DFT results

1. IrCu5 [R32]: PET-OMat-S (machine-learned potential) unit cell volume (hexagonal axes, Z = 3) 223.8 Å³, volume per atom 12.43 Å³
2. orthorhombic Mo$_{3}$Ag$_{2}$Si$_{5}$ [Pmmn, no. 59]: r2SCAN meta-GGA unit cell volume 578.4 Å³, number of atoms in the cell 40, volume per atom 14.46 Å³
3. CrHSeS [Imma]: DFT (PBE) unit cell volume 550.7 Å³, number of formula units Z 8, volume per atom 17.21 Å³
4. monoclinic K$_{2}$NiTe$_{2}$ [C2/m, no. 12]: PET-OMat-S (machine-learned potential) unit cell volume (Z = 2) 318.7 Å³
5. tetragonal CuCoAl$_{2}$ [P4/mmm, no. 123]: DFT (PBEsol) unit cell volume (4 atoms) 48.54 Å³
6. C15 ZrZn$_{2}$: MACE-MPA-0 (machine-learned potential) unit cell volume 400.8 Å³, number of atoms in the cell 24
7. cubic CsRbIn$_{2}$Cl$_{6}$ [F$\bar{4}$3m, no. 216]: PET-OMat-S (machine-learned potential) unit cell volume 1377 Å³, number of formula units Z 4, volume per atom 34.42 Å³
8. Hf4NiSb [P4/mcc]: DFT (PBEsol) unit cell volume (Z = 2) 235.5 Å³
9. rhombohedral PaMo$_{6}$S$_{8}$ [R$\bar{3}$, no. 148]: r2SCAN meta-GGA unit cell volume (hexagonal axes, 45 atoms) 815.4 Å³
10. trigonal lanthanum oxyselenide [P$\bar{3}$m1, no. 164]: r2SCAN meta-GGA unit cell volume (5 atoms) 103.9 Å³
11. Ba3Al6Ge2O16 [P1]: r2SCAN meta-GGA unit cell volume (27 atoms) 416.9 Å³
12. cubic Rb$_{2}$NaNF$_{6}$ [Fm$\bar{3}$m, no. 225]: HSE06 hybrid DFT unit cell volume 570.6 Å³, number of atoms in the cell 40
13. α-tristrontium phosphate [R$\bar{3}$m, no. 166]: DFT-LDA unit cell volume (hexagonal axes) 472.3 Å³, number of formula units Z 3, volume per atom 12.11 Å³
14. monoclinic PbSn$_{5}$Se$_{6}$ [C2/m, no. 12]: HSE06 hybrid DFT unit cell volume 657.6 Å³, number of atoms in the cell 24
15. hexagonal TiMoN$_{2}$ [P6$_{3}$/mmc, no. 194]: BLYP unit cell volume (8 atoms) 82.55 Å³, volume per atom 10.32 Å³
16. monoclinic NaHf$_{2}$S$_{4}$ [P2/m, no. 10]: r2SCAN+rVV10 unit cell volume (7 atoms) 151.6 Å³